HSE06 predicts that O on N's site next to interstitial H in Si2N2O (space group Cmc21) (remark: O_N–H_i(+2) is lower with its parts further apart) has a metastable E(2+/+) - E_VBM of 3.37 eV and a metastable E_CBM - E(2+/+) of 3.23 eV.
HSE06 predicts that HfNbBN (space group R3m) has a formation energy per atom of -1.06 eV/atom.
r2SCAN predicts that La₂PdGa (space group Amm2) has a 11 component of the elastic stiffness tensor in Voigt notation of 70.2 GPa, a 12 component of the elastic stiffness tensor in Voigt notation of 50.0 GPa, a 13 component of the elastic stiffness tensor in Voigt notation of 40.7 GPa, a 22 component of the elastic stiffness tensor in Voigt notation of 66.0 GPa, a 23 component of the elastic stiffness tensor in Voigt notation of 60.6 GPa and a 33 component of the elastic stiffness tensor in Voigt notation of 61.7 GPa.
r2SCAN gives a pair made of interstitial N and a P dopant on a N site in wurtzite GaN (remark: P_N–N_i(+3) has rearranged away from the named sites) a metastable E(4+/3+) - E_VBM of -0.31 eV and a metastable E(3+/2+) - E_VBM of 1.14 eV.
r2SCAN with HSE06 band edges predicts that a Fe dopant on a Sn site in MgBeSn₂P₄ (space group I4̄) (2b position, fractional coordinates 0, 0, 0.5, optimal growth conditions for forming the defect) has a formation energy ΔEf with the Fermi level at the center of the bandgap of 2.08 eV.
AM05 predicts that BaCu2P4 (space group Fddd) (remark: doubtful: the gap is so narrow that the bands may be crossed or inverted) has a calculated direct band gap of 0.544 eV.
r2SCAN predicts that a Ba₄LaO₅(101) slab (space group I4) (Ba-terminated, with O, Ba, O and La beneath and, on the other side, O-terminated, with Ba and O beneath) has a mean surface energy γ of 0.50 J/m2 and a half the trace of the mean surface stress tensor (tensile positive) of 0.2 N/m.
r2SCAN+rVV10 predicts that Ag₂CuAlTe₄ (space group I4̄) has a perceptual lightness L* of 32, a CIELAB a* of 8, a b* (CIELAB color) of -26 and a C* of 27.
r2SCAN and r2SCAN+rVV10 predicts that vacancy-ordered double perovskite Rb2ZrCl6 (space group Fm-3m) has an ε(0) of 6.7.
TPSS predicts that Hf₃Zr₃PtSb₂ (space group P6̄2m) (remark: doubtful: it includes the strain energy of another functional's geometry) has a formation energy per atom of -0.75 eV/atom.
r2SCAN gives hR24-WB₃ (space group R3̄m) a W-projected mean phonon frequency of 179 cm^-1 and a B-projected mean phonon frequency of 680 cm^-1.
HSE06 gives PdAg₂Se (space group Cmcm) a density of electronic states g(E) within roughly 0.2 eV on either side of the Fermi level of 0.099 states/eV per atom.